{"formula": "tetragonal NH4AgMoS4", "sg": "No. 82", "xc": "r2SCAN and r2SCAN+rVV10", "refractive indices for light polarised (across c)": 2.274, "refractive indices for light polarised (along c)": 2.542}